[HSE06 + spin-orbit coupling] TaCoSi [Pnma], conduction electrons: max. power factor/τ (T = 300 K) = 1.1 ×10¹⁰ W/(m K² s), max. power factor/τ (T = 600 K) = 2.3 ×10¹⁰ W/(m K² s), max. power factor/τ (T = 900 K) = 3.1 ×10¹⁰ W/(m K² s)
[r²SCAN+rVV10 with HSE06 band edges] cubic MgSe(100)/cubic Th3P4(100) heterointerface: barrier height for holes going from MgSe to Th3P4 = -1.29 eV, barrier height for electrons going from Th3P4 to MgSe = 0.70 eV